## Zr3As (No. 86)
DFT-r2SCAN results
plasma energy: 1.56 eV
RMS Fermi velocity: 1.69 ×10⁵ m/s
λ × ρ_0: 37.6 ×10⁻¹⁶ Ω m²
plasma frequency along the direction where it is lowest: 1.37 eV
ω_p,max: 1.89 eV
ρ × λ (best axis): 28.4 ×10⁻¹⁶ Ω m²

## CsTlIn2Cl4 (No. 10)
DD-RSH-CAM results
calculated band gap: 3.92 eV

## WMoRu4Rh2 (Amm2)
PET-OMAD-S (machine-learned potential) results
lowest zone-center optical phonon frequency (negative if imaginary): 104.6 1/cm

## Ru4CN2O (No. 10)
TM results
density of states within about 0.2 eV of the Fermi energy: 0.933 states/eV per atom

## Sc2WFe3 (No. 194)
DFT-r2SCAN results
interband contribution to ε_2 at 3 eV: 17
interband contribution to ε_2 at 5 eV: 9.1

## SrCaNiF6 (No. 163)
DFT-HSE06 results
max abs(m) in Ni atomic spheres: 1.76 μ_B

## non-crystalline titanium zirconium aluminum oxide (Ti0.6Zr0.25Al0.15O1.925)
r2SCAN+rVV10 results
remark: a learned potential made the glass
electronic dielectric constant: 5.01
zero-frequency dielectric constant: 26.7

## Na2CdO2 (No. 139)
DFT-PBEsol results
direction-averaged n(0): 1.978